- BaSnZnSb2 (space group Cmc21), at 3 GPa: PET-OMAD-S (machine-learned potential) (remark: without LO-TO splitting) top optical phonon 162 cm⁻¹
- rhombohedral Zn5HgSSe5 (space group R3): PET-MAD-S 1.6 (machine-learned potential) (remark: without LO-TO splitting) top optical phonon 267 cm⁻¹
- tetragonal HfTi4MoN6 (space group P4/mmm): PBEsol (remark: without LO-TO splitting) top optical phonon 634 cm⁻¹
- hexagonal Y2In (space group P63/mmc): SevenNet-l3i5 (machine-learned potential) (remark: without LO-TO splitting) top optical phonon 137 cm⁻¹